Calculated properties

Within r²SCAN, Sr2AuH2I [#99] is found to have a formation energy of -0.97 eV/atom. Within r2SCAN+rVV10, Ta3Tc [Fm-3m] is found to have a formation energy of -0.23 eV/atom. Within r²SCAN, Zr2Co3Os [R-3m] is found to have a formation energy of -0.29 eV/atom. RhPtIr2 [#123] was studied in PBE (remark: doubtful: it includes the strain energy of another functional's geometry), where its formation energy equals 0.26 eV/atom.